Simulation summary

Within GGA-PBEsol, La2AuP2O (C2/m) is found to have a unit cell volume of 489.3 Å³ and a number of formula units Z of 4.